Calculated properties

When CoGa2O5 (P-1) is calculated with r2SCAN+U, the volume is 10.6 Å³ per atom.